Computed values

At the DFT (r2SCAN) level, the HfZr2Bi3(001) surface [Cmcm] shows an adsorption energy of H by r2SCAN of -0.829 eV. At the DFT (r2SCAN) level, the MnAl2B(001) surface [Pmmn] (slab: large) shows an adsorption energy of H by r2SCAN of 0.01 eV, an adsorption energy of N by r2SCAN of -1.34 eV and an adsorption energy of H less that of N by r2SCAN of 1.35 eV. According to DFT (r2SCAN), the Pd3Se2(10-11) surface [R32] has an adsorption energy of H by r2SCAN of 0.21 eV, an adsorption energy of OOH by r2SCAN of 4.12 eV and an adsorption energy of H less that of OOH by r2SCAN of -3.91 eV.